We ran r²SCAN on Ba3Sr2Ca2In4 [P-3m1] and found that its E_hull is 97 meV atom⁻¹, its atomisation energy per atom is 2.51 eV atom⁻¹, its DOS at EF is 0.39 per eV per atom, its band-structure Sommerfeld coefficient γ_band is 10.1 mJ/(mol K²) and its theoretical density is 4.22 g/cm³.
We ran r²SCAN on Mg3CuAu12 [P4/mmm] and found that its E_hull is 20 meV atom⁻¹, its atomisation energy per atom is 3.43 eV atom⁻¹, its DOS at EF is 0.31 per eV per atom, its band-structure Sommerfeld coefficient γ_band is 11.7 mJ/(mol K²), its theoretical density is 15.27 g/cm³ and its heat of formation with spin-orbit effects included is -0.308 eV atom⁻¹.
We ran r²SCAN+rVV10 on LaAuSe [P4/nmm] and found that its E_hull is 66 meV atom⁻¹, its atomisation energy per atom is 5.16 eV atom⁻¹, its DOS at EF is 0.16 per eV per atom, its band-structure Sommerfeld coefficient γ_band is 1.17 mJ/(mol K²), its theoretical density is 9.07 g/cm³ and its heat of formation with spin-orbit effects included is -1.563 eV atom⁻¹.
We ran r²SCAN on Sc10Ga3Sb3 [P-62m] and found that its E_hull is 0.0 meV atom⁻¹, its atomisation energy per atom is 4.33 eV atom⁻¹, its DOS at EF is 0.56 per eV per atom, its band-structure Sommerfeld coefficient γ_band is 21.1 mJ/(mol K²), its theoretical density is 4.85 g/cm³ and its heat of formation with spin-orbit effects included is -0.806 eV atom⁻¹.